DFT results

formula	symmetry	system	functional	electronic DOS in a window of about ±0.2 eV centered on the Fermi energy [states/eV per atom]
TaAsP	C2/m	(010) face, film 5.0 angstroms in thickness	PBEsol	0.689